Simulation summary

TiTa4 (space group R-3m) was studied in PBEsol+DMFT, where its γ equals 18.340 mJ/(mol K²).
Co5Te6 (space group R-3) was studied in PBEsol+DMFT, where its γ equals 25.77 mJ/(mol K²).
VAl2Fe (space group I-4m2) was studied in PBEsol+DMFT, where its γ equals 20.244 mJ/(mol K²).
The (001) surface plane of ScPdGa (space group Pnma) (3.7 Å thin film) was studied in PBEsol+DMFT, where its γ equals 8.241 mJ/(mol K²).
Within PBEsol+DMFT, the (111) surface plane of Ti6Al2C (space group Fm-3m) (4.7 Å thin film) is found to have a γ of 55.161 mJ/(mol K²).
Within PBEsol+DMFT, MnP-type PdSi (space group Pnma) (+0.75% uniaxial strain along [010]) is found to have a γ of 1.088 mJ/(mol K²).
Within PBEsol+DMFT, the (010) surface of RhCoCuAl3 (space group Amm2) (6.2 Å film) is found to have a γ of 8.076 mJ/(mol K²).
SrAgNiZn (space group R3m) was studied in PBEsol+DMFT, where its γ equals 6.224 mJ/(mol K²).